Simulation summary

[MACE-MPA-0 (machine-learned potential)] monoclinic In2Te (C2/m): cell volume (Z = 4) = 384.2 Å³, volume per atom = 32.01 Å³
[SevenNet-l3i5 (machine-learned potential)] beta-RuP4: volume of the unit cell (15 atoms) = 236.5 Å³
[r2SCAN meta-GGA] MgTaAu2 (I4/mmm): unit cell volume (8 atoms) = 140.3 Å³
[r2SCAN meta-GGA] orthorhombic SnCoY (Pnma): unit cell volume (12 atoms) = 252.8 Å³